{"compound": "orthorhombic Sn4O7F", "space_group": "Imm2, orthorhombic", "method": "DFT-r2SCAN", "least plasma energy over polarisations [eV]": 3.02, "ratio of the second-greatest to the greatest of the three principal plasma energies": 0.94, "share of sunlight that a flat surface absorbs [%]": 60, "transmittance of daylight through a film 10 nm thick [%]": 97, "plasmonic quality −ε1/ε2 at 633 nm": 0.00, "reflectance at 633 nm [%]": 2}
{"compound": "hexagonal ordered Sr0.5Ca1.5Cd", "space_group": "P6/mmm, hexagonal", "method": "DFT-r2SCAN", "least plasma energy over polarisations [eV]": 2.91, "ratio of the second-greatest to the greatest of the three principal plasma energies": 0.73, "share of sunlight that a flat surface absorbs [%]": 28, "transmittance of daylight through a film 10 nm thick [%]": 58, "plasmonic quality −ε1/ε2 at 350 nm": 0.34, "reflectance at 350 nm [%]": 30}
{"compound": "monoclinic Mn6AlSi", "space_group": "C2/m, monoclinic", "system": "wavelength: 633, thickness: 10", "method": "DFT-r2SCAN", "least plasma energy over polarisations [eV]": 1.91, "ratio of the second-greatest to the greatest of the three principal plasma energies": 0.88, "reflectance at 633 nm [%]": 57, "plasmonic quality −ε1/ε2 at 633 nm": 0.00, "lightness L*": 79, "redness a*": -1}
{"compound": "La2Sc3O7", "space_group": "C2/m", "method": "DFT-r2SCAN", "least plasma energy over polarisations [eV]": 1.06, "ratio of the second-greatest to the greatest of the three principal plasma energies": 0.55, "share of sunlight that a flat surface absorbs [%]": 74, "transmittance of daylight through a film 10 nm thick [%]": 95, "plasmonic quality −ε1/ε2 at 633 nm": 0.00, "reflectance at 633 nm [%]": 4}
{"compound": "tetragonal Na4Bi3", "space_group": "I4/mmm, tetragonal", "method": "DFT-r2SCAN", "least plasma energy over polarisations [eV]": 1.30, "ratio of the second-greatest to the greatest of the three principal plasma energies": 1, "share of sunlight that a flat surface absorbs [%]": 25, "plasmonic quality −ε1/ε2 at 633 nm": 2.83, "reflectance at 633 nm [%]": 74}
{"compound": "rhombohedral Ca2CuTa3N6", "space_group": "R-3m, rhombohedral", "method": "r2SCAN+rVV10", "least plasma energy over polarisations [eV]": 2.67, "ratio of the second-greatest to the greatest of the three principal plasma energies": 1, "share of sunlight that a flat surface absorbs [%]": 57, "transmittance of daylight through a film 10 nm thick [%]": 52, "plasmonic quality −ε1/ε2 at 633 nm": 0.00, "reflectance at 633 nm [%]": 24}